Formula, Space group, Method, Result
Ba3BrInSe4, I4/mcm, r2SCAN+rVV10, shortest In–Se bond length 2.55 angstrom; shortest Ba–Se bond length 3.14 angstrom; shortest Ba–Br bond length 3.30 angstrom
FeGe2Zr3, Pnma, r²SCAN, shortest Fe–Ge bond length 2.42 angstrom; shortest Zr–Fe bond length 2.64 angstrom; shortest Zr–Ge bond length 2.77 angstrom
orthorhombic CoO3Yb, -, r2SCAN+U, shortest Co–O bond length 1.91 angstrom; shortest Yb–O bond length 2.19 angstrom
CoZn2Zr, Pmmn, r²SCAN, Zn–Zn nearest-neighbor distance 2.49 angstrom; shortest Co–Zn bond length 2.56 angstrom; shortest Zr–Co bond length 2.69 angstrom
Ca2MnIr4Si3, P-4m2, r²SCAN, shortest Ir–Si bond length 2.40 angstrom; shortest Mn–Ir bond length 2.46 angstrom; shortest Ca–Ir bond length 3.14 angstrom
Sc4PdInAl2, R-3m, r²SCAN, shortest Sc–Pd bond length 2.82 angstrom; shortest Sc–Al bond length 2.88 angstrom; shortest Sc–In bond length 3.00 angstrom
CeN4PuSr2, P2/m, r²SCAN, shortest Pu–N bond length 2.38 angstrom; shortest Ce–N bond length 2.42 angstrom; shortest Sr–N bond length 2.71 angstrom
BaCaLa2Rh, P4/mmm, r²SCAN, shortest La–Rh bond length 2.82 angstrom; shortest Ca–Rh bond length 3.04 angstrom; shortest Ba–Ca bond length 3.98 angstrom
Al11LaMnO19, P6_3mc, r2SCAN+U, shortest Al–O bond length 1.77 angstrom; shortest Mn–O bond length 1.97 angstrom; shortest La–O bond length 2.66 angstrom
Mn3O8Te, P1, r2SCAN+U, shortest Mn–O bond length 1.85 angstrom; shortest Te–O bond length 1.89 angstrom
Ba2InPt4Sn3, P-4m2, r²SCAN, shortest Pt–Sn bond length 2.70 angstrom; shortest Pt–In bond length 2.75 angstrom; shortest Ba–Pt bond length 3.54 angstrom
AgAs2Ga3Se2, P-4m2, r²SCAN, shortest Ga–As bond length 2.44 angstrom; shortest Ga–Se bond length 2.45 angstrom; shortest Ag–Se bond length 2.65 angstrom
HfMg2Sc2, I4/mmm, r²SCAN, Mg–Mg nearest-neighbor distance 3.10 angstrom; shortest Sc–Hf bond length 3.16 angstrom
AgKN2O6, P2_1/c, r²SCAN, shortest N–O bond length 1.24 angstrom; shortest Ag–O bond length 2.36 angstrom; shortest K–O bond length 2.78 angstrom
Ca3Ni2Pd7, R-3m, r²SCAN, shortest Ni–Pd bond length 2.52 angstrom; Pd–Pd nearest-neighbor distance 2.67 angstrom; shortest Ca–Pd bond length 3.09 angstrom; shortest Ca–Ni bond length 3.10 angstrom
Ga3Ni12Pt, P4/mmm, r²SCAN, shortest Ni–Ga bond length 2.49 angstrom; Ni–Ni nearest-neighbor distance 2.50 angstrom; shortest Ni–Pt bond length 2.52 angstrom
Mg3Ir3Zn2B, P-62m, r²SCAN, shortest Ir–B bond length 2.25 angstrom; shortest Mg–Zn bond length 2.62 angstrom
Mg7Sn4Sr3, C2/m, r²SCAN, shortest Mg–Sn bond length 2.90 angstrom; shortest Sr–Sn bond length 3.44 angstrom
NaPmPt4, F-43m, r²SCAN, Pt–Pt nearest-neighbor distance 2.68 angstrom; shortest Na–Pt bond length 3.16 angstrom; shortest Pm–Pt bond length 3.16 angstrom
Nb5S8, C2/m, r2SCAN+rVV10, shortest Nb–S bond length 2.45 angstrom
GaO2Tl, Ima2, r²SCAN, shortest Ga–O bond length 1.84 angstrom; shortest Tl–O bond length 2.60 angstrom
BaGa5Pt3, Cmcm, r²SCAN, shortest Pt–Ga bond length 2.47 angstrom; Ga–Ga nearest-neighbor distance 2.50 angstrom; shortest Ba–Pt bond length 3.48 angstrom
AlLa2Pd, R3m, r²SCAN, shortest Pd–Al bond length 2.68 angstrom; shortest La–Pd bond length 3.12 angstrom; shortest La–Al bond length 3.15 angstrom
C12H8Cl5NO, P-1, r2SCAN+rVV10, shortest H–O bond length 1.06 angstrom; shortest C–H bond length 1.08 angstrom; shortest C–O bond length 1.32 angstrom; shortest C–N bond length 1.34 angstrom; C–C nearest-neighbor distance 1.38 angstrom; shortest C–Cl bond length 1.71 angstrom
In2La6Rh, P-62m, r²SCAN, shortest La–Rh bond length 2.93 angstrom; shortest La–In bond length 3.42 angstrom
AgTeO3, P21/c, r²SCAN, shortest Te–O bond length 1.85 angstrom; shortest Ag–O bond length 2.36 angstrom
C2H4LiNaO5, P-1, r2SCAN+rVV10, shortest H–O bond length 0.97 angstrom; shortest H–C bond length 1.10 angstrom; shortest C–O bond length 1.24 angstrom; shortest Li–O bond length 1.89 angstrom; shortest Na–O bond length 2.32 angstrom
Ti5RuZn4, P4/mmm, r²SCAN, shortest Ti–Ru bond length 2.66 angstrom; shortest Ti–Zn bond length 2.70 angstrom
Ga3H2V7, Cmmm, r²SCAN, shortest V–H bond length 1.84 angstrom; shortest V–Ga bond length 2.64 angstrom
Ag2O4Zn, I4_1/a, r²SCAN, shortest Ag–O bond length 2.00 angstrom; shortest Zn–O bond length 2.07 angstrom
CaGa2Y, Amm2, r²SCAN, Ga–Ga nearest-neighbor distance 2.60 angstrom; shortest Y–Ga bond length 3.09 angstrom; shortest Ca–Ga bond length 3.11 angstrom
In2Ti, P4/mmm, r²SCAN, In–In nearest-neighbor distance 2.87 angstrom; shortest Ti–In bond length 3.02 angstrom